First-principles data

When InP (phase not stated) is measured, the band gap is 1.35 eV (p-type layer). Within revTPSS, rock-salt indium monophosphide (Fm3̄m, #225) (-2.25% [111] uniaxial strain) is found to have a calculated E_g of 0.0 eV. Within r²SCAN+rVV10, rhombohedral AtPb₂Sb (R3̄m, #166) is found to have a N(E_F) including spin-orbit coupling of 0.04 per eV per atom. Within PBEsol+DMFT, orthorhombic cadmium iron mercury telluride (Cd₂FeHgTe₄) (Pmm2, #25) is found to have a largest screened d-shell local moment in the paramagnetic phase of 3.865 μ_B and a highest instantaneous on-site magnetic moment of the d electrons of 3.889 μ_B. rhombohedral Bi₂SSe₂ (R3m, #160) was studied in HSE06+SOC, where its undoped electrical conductivity over relaxation time at 300 K equals 0.00063 ×10¹⁸ per Ω m s, its undoped electrical conductivity over relaxation time at 600 K equals 0.087 ×10¹⁸ per Ω m s and its undoped electrical conductivity over relaxation time at 900 K equals 0.62 ×10¹⁸ per Ω m s.